Simulation summary

1. Zn2PdIrS5 (space group C2): r2SCAN+rVV10 unit cell volume (144 atoms) 2604 Å³, volume per atom 18.08 Å³
2. orthorhombic InGa₂As₃ (space group No. 44): PET-OMat-S (machine-learned potential) unit cell volume 307.9 Å³, number of formula units Z 2